Ti6PtTe2 (P-62m); DFT-r2SCAN; distance to the convex hull 89 meV atom⁻¹; cohesive energy 4.87 eV/atom; density of states at the Fermi level 0.61 per eV per atom; bare electronic specific heat coefficient γ 12.87 mJ/(mol K²); mass per unit volume 7.53 g/cm3; formation energy with SOC -0.611 eV/atom
monoclinic Sr5Rh2 (#15); DFT-r2SCAN; distance to the convex hull 0.0 meV atom⁻¹; cohesive energy 3.03 eV/atom; density of states at the Fermi level 0.52 per eV per atom; bare electronic specific heat coefficient γ 8.54 mJ/(mol K²); mass per unit volume 4.46 g/cm3
monoclinic V2W2Mo3 (#12); DFT-r2SCAN; distance to the convex hull 26 meV atom⁻¹; cohesive energy 6.11 eV/atom; density of states at the Fermi level 0.48 per eV per atom; bare electronic specific heat coefficient γ 7.98 mJ/(mol K²); mass per unit volume 11.99 g/cm3; formation energy with SOC -0.081 eV/atom
monoclinic U4TiO4Se4 (#12); DFT-r2SCAN; distance to the convex hull 2 meV atom⁻¹; cohesive energy 6.27 eV/atom; density of states at the Fermi level 0.62 per eV per atom; bare electronic specific heat coefficient γ 19.0 mJ/(mol K²); mass per unit volume 8.69 g/cm3; formation energy with SOC -2.554 eV/atom
monoclinic Sr2PdP2 (#12); DFT-r2SCAN; distance to the convex hull 44 meV atom⁻¹; cohesive energy 4.02 eV/atom; density of states at the Fermi level 0.36 per eV per atom; bare electronic specific heat coefficient γ 4.25 mJ/(mol K²); mass per unit volume 4.79 g/cm3
BaCaPd2Ga2 (P-3m1); DFT-r2SCAN; distance to the convex hull 55 meV atom⁻¹; cohesive energy 3.68 eV/atom; density of states at the Fermi level 0.49 per eV per atom; bare electronic specific heat coefficient γ 6.90 mJ/(mol K²); mass per unit volume 6.17 g/cm3
orthorhombic Y2CoIrGa (#44); DFT-r2SCAN; distance to the convex hull 51 meV atom⁻¹; cohesive energy 5.22 eV/atom; density of states at the Fermi level 0.54 per eV per atom; bare electronic specific heat coefficient γ 6.35 mJ/(mol K²); mass per unit volume 8.55 g/cm3; formation energy with SOC -0.634 eV/atom
monoclinic RhPd3B2 (#6); DFT-r2SCAN; distance to the convex hull 13 meV atom⁻¹; cohesive energy 5.33 eV/atom; density of states at the Fermi level 0.24 per eV per atom; bare electronic specific heat coefficient γ 3.42 mJ/(mol K²); mass per unit volume 9.83 g/cm3